Calculated properties

formula, space group, method, result
ScPt5B, "P4/mmm, tetragonal", r²SCAN, "electrons per atom (filled shells, Sc 3d) 1.9; band centre from the Fermi level (filled shells, Sc 3d) -3.06 eV; electrons per atom (filled shells, Pt 5d) 8.9; band centre from the Fermi level (filled shells, Pt 5d) -3.45 eV; electrons per atom (filled shells, B 2p) 2.6; band centre from the Fermi level (filled shells, B 2p) -4.70 eV"
LaPd6Al12, "R-3m, rhombohedral", r²SCAN, "electrons per atom (filled shells, La 5d) 2.1; band centre from the Fermi level (filled shells, La 5d) -2.62 eV; electrons per atom (filled shells, La 4f) 0.2; band centre from the Fermi level (filled shells, La 4f) -1.14 eV; electrons per atom (filled shells, Pd 4d) 9.3; band centre from the Fermi level (filled shells, Pd 4d) -4.49 eV"
LaNi2Si, "R-3m, rhombohedral", r²SCAN, "electrons per atom (filled shells, Si 3p) 3.2; band centre from the Fermi level (filled shells, Si 3p) -3.51 eV"
La2ZnSe4, "P21/m, monoclinic", r²SCAN+rVV10, "electrons per atom (filled shells, La 5d) 1.7; electrons per atom (filled shells, La 4f) 0.2; band centre from the valence band top (filled shells, La 4f) -1.78 eV; electrons per atom (filled shells, Zn 3d) 10; band centre from the valence band top (filled shells, Zn 3d) -7.02 eV; electrons per atom (filled shells, Se 4p) 4.7"
Fr2ZnBr4, "P21/m, monoclinic", r²SCAN+rVV10, "electrons per atom (filled shells, Zn 3d) 10; band centre from the valence band top (filled shells, Zn 3d) -5.28 eV; electrons per atom (filled shells, Br 4p) 5.7; band centre from the valence band top (filled shells, Br 4p) -1.07 eV"
C13H11IN2O4S, "P-1, triclinic", r²SCAN+rVV10, "electrons per atom (filled shells, C 2p) 2.8; band centre from the valence band top (filled shells, C 2p) -4.84 eV; electrons per atom (filled shells, H 1s) 0.7; band centre from the valence band top (filled shells, H 1s) -5.75 eV; electrons per atom (filled shells, O 2p) 4.6; band centre from the valence band top (filled shells, O 2p) -3.73 eV"
HfRh5As, "P4/mmm, tetragonal", r²SCAN, "electrons per atom (filled shells, Hf 5d) 2.8; band centre from the Fermi level (filled shells, Hf 5d) -2.70 eV; electrons per atom (filled shells, Rh 4d) 8.2; band centre from the Fermi level (filled shells, Rh 4d) -2.49 eV; electrons per atom (filled shells, As 4s) 1.5; band centre from the Fermi level (filled shells, As 4s) -12.48 eV"
Ca3Y3Pd4, "Amm2, orthorhombic", r²SCAN, "electrons per atom (filled shells, Y 4d) 2.0; band centre from the Fermi level (filled shells, Y 4d) -2.11 eV; electrons per atom (filled shells, Pd 4d) 9.5; band centre from the Fermi level (filled shells, Pd 4d) -3.34 eV"
BaCa2RhIn, "P4/mmm, tetragonal", r²SCAN, "electrons per atom (filled shells, Ba 5p) 6.0; band centre from the Fermi level (filled shells, Ba 5p) -14.60 eV; electrons per atom (filled shells, Rh 4d) 8.9; band centre from the Fermi level (filled shells, Rh 4d) -2.11 eV; electrons per atom (filled shells, In 5s) 1.5; band centre from the Fermi level (filled shells, In 5s) -5.34 eV"
PuGa6, "P4/nbm, tetragonal", r²SCAN, "electrons per atom (filled shells, Ga 4p) 1.9; band centre from the Fermi level (filled shells, Ga 4p) -3.58 eV"
AgBiO2, "C2/m, monoclinic", r²SCAN, "electrons per atom (filled shells, O 2p) 5.0; band centre from the valence band top (filled shells, O 2p) -2.84 eV"
GdNiAl, "P-62m, hexagonal", r²SCAN, "electrons per atom (filled shells, Al 3p) 2.3; band centre from the Fermi level (filled shells, Al 3p) -2.59 eV"